v2-sregTM predicts that AcCuTeO6 [P312] has a largest local magnetic moment (spin contribution) of 0.957 Bohr magnetons.
DFT (r2SCAN) predicts that Mn2Rh [I4/mmm] has a calculated band gap of 0.00 eV.
r²SCAN+rVV10 gives BaBiAlS4 [P21/m] a Bi NQCC (absolute value) of 247 MHz, a highest Bi NQR frequency of 39.4 MHz, an Al-site Vzz of -0.68 ×10²¹ V/m², an Al-site field-gradient asymmetry parameter of 0.45, an Al NQCC (absolute value) of 2.40 MHz and a highest Al NQR frequency of 0.695 MHz.
DFT (r2SCAN) predicts that a neutral Sr vacancy in SrSi2 [R-3m] (24-atom cell, Si-rich) has a formation energy of 1.54 eV.
r²SCAN+rVV10 with HSE06 band edges predicts that the point defect Vac_{S} in As2SeS2 [P21/c] (4e Wyckoff site, (x, y, z) = (0.37, 0.63, 0.38)) (remark: further charges may be stable) has a PL band width W(300 K) for electron capture by the +2 state of 0.29 eV.
r²SCAN+rVV10 gives Ca6N2Te3 [R-3c] a bulk modulus of 51.5 GPa.
DFT (r2SCAN) predicts that the (211) surface of La2CoMnO6 [C2/m] has a surface energy per unit area of 1.22 J/m^2.
r²SCAN+rVV10 gives palladium(110) (Fm-3m) on alumina(100) (C2/m) a minimum interfacial distance of 2.25 Å and a potential step due to the interface dipole of 0.817 eV.
DFT (r2SCAN) gives CaZrV2O8 [I-4m2] a largest linear electro-optic coefficient of 4.94 pm/V, a maximum electro-optic figure of merit n³r of 43.3 pm/V and a largest electro-optic n³r normalised to the permittivity along the field of 3.02 pm/V.
MACE-MPA-0 (machine-learned potential) predicts that Ba2Au2SnAs [P-6m2] has a volume per atom of 30.5 A^3/atom.
r²SCAN+rVV10 gives glassy Si29.1Ca6.4O64.5 (remark: a learned potential made the glass) a volumetric mass density of 2.428 g/cm^3, an elastic modulus of 69.225 GPa, an average cation coordination of 4.292, a bond length averaged over all bonds of 1.792 Å and a formation energy relative to the pure elements of -3.042 eV/atom.
r²SCAN+rVV10 with HSE06 band edges predicts that interstitial Al in GaAlSb2 [I-42d] has a donor level (+/0) above Ev of 1.40 eV and a donor level (+/0) below Ec of 0.01 eV.